Simulation summary

We ran DFT-HSE06 on Gd5As2O10I in C2/m, No. 12 and found that its calculated band gap is 4.05 eV.
When PuCuKSe3 in Cmcm, No. 63 is calculated with DFT-HSE06, the calculated band gap is 0.98 eV.
When VInK2Br6 in P-1, No. 2 is calculated with DFT-HSE06, the calculated band gap is 1.17 eV.
When Nb2MoCo6Al3 in P4/mmm is calculated with mBEEF, the calculated band gap is 0.00 eV.
We ran DFT-HSE06 on FeTl2F6 in P-1, No. 2 and found that its calculated band gap is 0.22 eV.
We ran DFT-r2SCAN on Al2NiZr3N in Fd-3m, No. 227 and found that its calculated band gap is 0.00 eV.
When Ag2PdO2 in Immm (on the r2SCAN structure) is calculated with HSE06 with spin-orbit coupling, the calculated band gap is 1.10 eV.
We ran LC-ωPBE on Ag2HgSiSe4 in Pmn21 and found that its calculated band gap is 5.70 eV.
When Cu2NaTlSe2 in P-3m1, No. 164 (on the lattice of KNaCu2Se2) is calculated with DFT-PBEsol (remark: doubtful: the gap is so narrow that the bands may be crossed or inverted), the calculated band gap is 0.05 eV.
We ran DFT-r2SCAN on CoP in Cmc21 and found that its calculated band gap is 0.00 eV.
We ran DFT-r2SCAN on IrV2Ta in P42/mmc, No. 131 and found that its calculated band gap is 0.00 eV.
We ran DFT-HSE06 on Sc4ZnAs4S in R3m, No. 160 and found that its calculated band gap is 2.07 eV.
We ran optB86b-vdW on Hg4Mg2Se3S3 in P1, No. 1 and found that its calculated band gap is 0.41 eV.
When NbTi3C2 in R-3m, No. 166 is calculated with DFT-HSE06, the calculated band gap is 0.00 eV.
When KSmP2S7 in P21/c is calculated with DFT-HSE06 (remark: 4f levels left out), the calculated band gap is 3.75 eV.
We ran DFT-HSE06 on FeV2Se4 in C2/m and found that its calculated band gap is 0.83 eV.
When Cd2Si2P3Sb in C2, No. 5 is calculated with evGW0@r2SCAN, the calculated band gap is 1.45 eV.
When Mg8CuAg7Sb8 in F-43m is calculated with r2SCAN+rVV10, the calculated band gap is 0.00 eV.
We ran PBEsol+DMFT on FePtAuCu in I-4m2 and found that its calculated band gap is 0.00 eV.
When HgH2F3 in P21/m, No. 11 is calculated with DFT-HSE06, the calculated band gap is 0.00 eV.
When AuBiTe2 in R-3m, No. 166 is calculated with DFT-HSE06, the calculated band gap is 1.08 eV.
When the (100) surface of ZrTi3V2C6 in C2/m (13.7 Å film) is calculated with r2SCAN+D3(BJ)-ATM+SOC, the calculated band gap is 0.00 eV.
When In3P2Sb in P-4m2, No. 115 is calculated with r2SCANh, the calculated band gap is 0.72 eV.
When TlPF6 in R-3, No. 148 (start: r²SCAN) is calculated with GW (G0W0 from r2SCAN), the calculated band gap is 10.05 eV.
When MnInAlS4 in I-4 is calculated with DFT-HSE06, the calculated band gap is 3.28 eV.
Measurements on Si3N4 (amorphous) find a band gap of 5.0 eV (298 K). We ran DFT-HSE06 on β-Si3N4 and found that its calculated band gap is 5.77 eV.
We ran DFT-r2SCAN on AgSe in C2/c, No. 15 and found that its calculated band gap is 0.00 eV.
When PtSi2O4 in P21/c, No. 14 is calculated with CAM-B3LYP, the calculated band gap is 5.23 eV.
We ran DFT-HSE06 on Ni4Ag3CaO12 in Im-3, No. 204 and found that its calculated band gap is 0.00 eV.
When CoTeBr in R3m, No. 160 is calculated with DFT-HSE06, the calculated band gap is 1.54 eV.
When VZnAgO4 in I-4, No. 82 (-0.8% biaxial strain in the (100) plane) is calculated with DFT-PBEsol, the calculated band gap is 1.99 eV.
We ran r2SCAN+rVV10 on 1T-ZrTe2 in P-3m1 (+3.6% shear strain between [11-20] and [1-100]) and found that its calculated band gap is 0.00 eV.